As measured, NbAl3 (I4/mmm) has a = 3.844, c = 8.605 Å (D022). Within LAK, D022 niobium trialuminide is found to have a cell length a of 3.852 Å and a lattice parameter c of 8.627 Å.